compound	space group	case	functional	remark	result	measured
zinc-blende cadmium monosulfide	F-43m	+2.4% isotropic strain within the (001) plane	DFT (PBEsol)	-	hole mass (harmonic mean over directions) 0.259 m_e; mean in-plane stress, positive in tension 1.071 GPa	unstrained CdS (wurtzite, P63mc): hole mass = 0.8 m_e
rubidium cadmium tribromide (RbCdBr₃)	P6₃/mmc	-	r2SCAN+rVV10	-	volume 32.5 Å³/atom	-
BaMn₂P₂	I4/mmm	double counting: following, kelvin: 600	PBEsol+DMFT at 600 K	-	magnetic ions' share of the states at the poorer edge of the gap by DMFT, taken as 0 if there is no gap or a wide band sets it 0.0 %	-
rock-salt MgSe	Fm-3m	+5.4% shear strain between [110] and [001]	DFT (PBEsol)	-	lowest optical phonon at the zone centre (negative if imaginary) 187.9 cm⁻¹; mean electronic relative permittivity 6.734; long-wavelength refractive index (mean over directions) 2.595	unstrained MgSe (rock salt, Fm-3m): refractive index = 2.44 (at 589 nm); unstrained MgSe (rock-salt, Fm-3m): electronic permittivity = 5.95
NaLiNb₂Br₁₂	Pc	2D sheet, 1 ML	r2SCAN+rVV10	-	cleavage energy 0.27 J/m2	-
KSrTaO₄	I4mm	-	r2SCAN meta-GGA	-	calculated least direct gap 2.78 eV	-
Sn₂SSe	R-3m	P = 0.5 GPa	DFT (PBEsol)	-	volume 24.7 Å³/atom	-
Tl₄(I₂)(IO₃)₂I₂	P-1	-	r2SCAN+rVV10	-	volume 26.1 Å³/atom	-
TaNbO₅	Pm	-1.6% isotropic strain within the (001) plane	DFT (PBEsol)	doubtful	hole mass (harmonic mean over directions) 2.205 m_e	-
GeSiC₂	R3m	-2.4% isotropic strain within the (11-20) plane	HSE06@PBE	-	calculated smallest direct gap 2.816 eV	-
BaPtH₄	C2/c	-	r2SCAN+rVV10	-	density 6.72 g/cm³; energy above competing phases -39 meV/atom; cohesive energy 3.60 eV/atom	-
Ba₂Pd₃Si₅	Ibam	-	r2SCAN meta-GGA	-	density 6.14 g/cm³; cohesive energy 4.56 eV/atom; states at Fermi level 0.40 per eV per atom	-
Ca2Pt2Ge	Immm	-	DFT (PBE)	-	density 8.38 g/cm³; energy above competing phases 31 meV/atom; cohesive energy 4.64 eV/atom; states at Fermi level 0.48 per eV per atom	-
rock-salt calcium monoselenide	-	-	r2SCAN meta-GGA	-	calculated band gap 2.54 eV	band gap = 3.85 eV (NaCl structure, 2 K, indirect, X-Gamma)
Ba₂CuO₂Cl₂	I4/mmm	-	r2SCAN+rVV10	-	net moment 0.00 μB/atom	-
In₂AlPAs₂(010)	Cm	thickness t = 4.1 Å	RPBE	doubtful: it includes the strain energy of another functional's geometry	surface energy 0.36 J/m2	-
SrAgCl	P4/nmm	-	vdW-DF3-opt2	-	net moment 0.00 μB/atom	-
Fe₄Co	Fmmm	+1% isotropic strain within the (001) plane	DFT (PBEsol)	-	calculated band gap 0.00 eV	-
BaSrCuHgO₄	P4mm	-	r2SCAN meta-GGA	-	largest atomic moment 0.48 μB; magnetisation 0.00 T; lead of parallel spins over the best other order -53 meV per magnetic atom	-
SrBiO₂Cl	I4mm	-	r2SCAN+rVV10	-	density 6.18 g/cm³; energy above competing phases 38 meV/atom; cohesive energy 4.53 eV/atom	-
KDyTi2O6	Pmc21	-	r2SCAN meta-GGA	-	volume 11.6 Å³/atom	-
InGaSe₂	-	2D sheet	HSE06 hybrid DFT	-	calculated band gap 2.59 eV	-
Ni3Pb2S2	R-3m	-	PBEsol, Reuss's bound at 300 K	-	Reuss bulk modulus at 300 K by PBEsol 67.8 GPa	-
Li₂PdZn	F-43m	-	DFT (PBE)	-	volume 14.2 Å³/atom	-
Ta₂MoReS₈	Cm	+1.2% isotropic strain within the (100) plane	r2SCAN+D3(BJ)	-	energy relative to the unstrained cell 4.182 meV/atom; mean in-plane stress, positive in tension 3.194 GPa	-
BaHfCl₆	P-31c	-	r2SCAN+rVV10	-	net moment 0.00 μB/atom	-
diantimony trisulfide (Sb₂S₃)	P2₁/m	-	DFT (PBEsol)	-	density 4.70 g/cm³	Sb2S3 (orthorhombic, Pnma): density = 4.562 g/cm³ (298 K)
MnI₂·2H₂O	Pmm2	-	r2SCAN+rVV10	-	volume 16.7 Å³/atom	-
SrCaHf₂O₆	P4/mmm	-	DFT-LDA	-	volume 13.3 Å³/atom	-
NaBiTe₂	R-3m	-	r2SCAN+rVV10	-	density 6.26 g/cm³; energy above competing phases -63 meV/atom; cohesive energy 2.80 eV/atom	-
Rb₂LiVO₄	Cc	gap: HSE06	the Bethe-Salpeter equation (on r2SCAN's bands, from HSE06's gap)	-	photon energy of the first bright exciton (counted from HSE06's gap) 3.20 eV	-
ZB gallium monoarsenide	-	(001) in-plane biaxial strain of +4.5%, no out-of-plane cell relaxation	PBE+SOC	doubtful: the gap is so narrow that the bands may be crossed or inverted	calculated smallest direct gap 0.079 eV	unstrained GaAs (cubic, F-43m): band gap = 1.42 eV (direct)